{"formula": "monoclinic ScAl3N4(010)/1L MoS2 junction", "xc": "r2SCAN+rVV10", "remark": "an idealized interface; this method failed its lab check", "ion-clamped inverse interfacial capacitance C_i⁻¹ [m²/F]": 3.8, "added EOT (electronic response only) [Å]": 1.3}
{"formula": "monoclinic HfZrO4(001)/cubic TiC(100) junction", "xc": "r2SCAN+rVV10", "remark": "an idealized interface; this method failed its lab check", "ion-clamped inverse interfacial capacitance C_i⁻¹ [m²/F]": 1.3, "added EOT (electronic response only) [Å]": 0.5}